Simulation summary

CaMgLaAg [F-43m] | PET-MAD-S 1.6 (machine-learned potential) | volume of the conventional unit cell (Z = 4) 454.1 Å³ | volume per atom 28.38 Å³
ErFe4Co5Ge4 [I4/mcm] | DFT (PBE) | unit cell volume (56 atoms) 730.2 Å³
MgHg2CdSe4 [I-42m] | hybrid DFT (HSE06) | cell volume (16 atoms) 456.5 Å³
NbIr3 [R-3m] | DFT (PBEsol) | unit cell volume (hexagonal axes) 175.4 Å³ | number of atoms in the cell 12 | volume per atom 14.62 Å³
AlBN2 [P-6m2] | r2SCAN+rVV10 | volume of the unit cell 147.1 Å³ | number of formula units Z 3
CaMgSn2O6 [Imm2] | DFT (r2SCAN) | volume of the unit cell (Z = 2) 238.6 Å³
W5Os2Ir5 [P2/m] | DFT (r2SCAN) | volume of the unit cell 353.5 Å³ | number of formula units Z 2 | volume per atom 14.73 Å³
SnGePb [P3m1] | rVV10 | volume of the conventional unit cell (12 atoms) 422.0 Å³ | volume per atom 35.17 Å³